We ran HSE06 on CoCr2Se4 (C2/m) (remark: other calculations of this phase find no net moment) and found that its magnetic moment is 7.02 μB/formula unit.
We ran HSE06 on In7Ga16SbN24 (Pm) and found that its magnetic moment is 0.00 μB/formula unit.
We ran r2SCAN on Tb2CdTe4 (Fd-3m) (remark: 4f moments left out) and found that its magnetic moment is 0.00 μB/formula unit.
We ran r2SCAN on Ac2InZn (No. 225) (remark: the magnetic order is undecided) and found that its magnetic moment is 0.41 μB/formula unit.
When BeN4P2 (No. 148) is calculated with optB86b-vdW, the magnetic moment is 0.00 μB/formula unit.
We ran r2SCAN+rVV10 on As2BNa3 (No. 167) and found that its magnetic moment is 0.00 μB/formula unit.
We ran LDA on IrNiO6Sr2 (No. 87) (remark: other calculations of this phase find no net moment) and found that its magnetic moment is 3.77 μB/formula unit.
We ran r2SCAN+rVV10 on NaSrTa2O6 (Cmmm) and found that its magnetic moment is 0.00 μB/formula unit.
When Na2BiPuS4 (P2/m) is calculated with r2SCAN, the magnetic moment is 0.00 μB/formula unit.
We ran r2SCAN on Ca4S2Si (No. 63) and found that its magnetic moment is 0.00 μB/formula unit.
When MgNiPt2 (No. 65) is calculated with r2SCAN+SOC, the magnetic moment is 1.06 μB/formula unit.
We ran r2SCAN on RaBaPd2P2 (P21) and found that its magnetic moment is 0.00 μB/formula unit.
When CoRhAl2 (Fm-3m) is calculated with PBEsol, the magnetic moment is 0.00 μB/formula unit.
When MnWV4 (F-43m) is calculated with OFR2 (remark: another spin order may be lower), the magnetic moment is 1.75 μB/formula unit.
We ran r2SCAN+U on TiV2O7 (Pa-3) and found that its magnetic moment is 0.00 μB/formula unit.
When Nb5Sb4 (No. 87) is calculated with r2SCAN+rVV10, the magnetic moment is 0.00 μB/formula unit.
When RhRu (Pm-3m) is calculated with MS-PBEl (remark: another spin order may be lower), the magnetic moment is 1.22 μB/formula unit.
We ran r2SCAN+U on FePO4·H2O (C2/c) and found that its magnetic moment is 0.00 μB/formula unit.
When Mg5RhPd5Pb (P4/nmm) is calculated with r2SCAN, the magnetic moment is 0.00 μB/formula unit.
We ran r2SCAN+U on F4NaNi (No. 149) and found that its magnetic moment is 1.67 μB/formula unit.
We ran r2SCAN+rVV10 on O2Pt (No. 166) and found that its magnetic moment is 0.00 μB/formula unit.
When Ag4InY (No. 216) is calculated with r2SCAN, the magnetic moment is 0.00 μB/formula unit.
We ran r2SCAN on Ta6S (P-1) and found that its magnetic moment is 0.00 μB/formula unit.
When Co3Fe2Ni2Pd (No. 65) is calculated with MS0 (remark: another spin order may be lower), the magnetic moment is 13.00 μB/formula unit.
When Ni2ReSn (No. 225) is calculated with PBE (remark: another spin order may be lower), the magnetic moment is 1.58 μB/formula unit.
When cubic antiperovskite AgMn3N is calculated with LDA, the magnetic moment is 9.53 μB/formula unit.
We ran r2SCAN on C3Hf4In (No. 194) and found that its magnetic moment is 0.00 μB/formula unit.
When FeNbO6Ra2 (No. 186) is calculated with r2SCAN, the magnetic moment is 0.00 μB/formula unit.
When Li4CrSe2Br3 (P-3m1) is calculated with r2SCAN+rVV10 (remark: the magnetic order is undecided), the magnetic moment is 3.0 μB/formula unit.
We ran r2SCAN on CaMgRh2O5 (P2/m) and found that its magnetic moment is 0.00 μB/formula unit.
We ran HSE06 on AlCNSi (No. 26) and found that its magnetic moment is 0.00 μB/formula unit.
We ran PBE on LiNi7 (Fm-3m) and found that its magnetic moment is 3.87 μB/formula unit.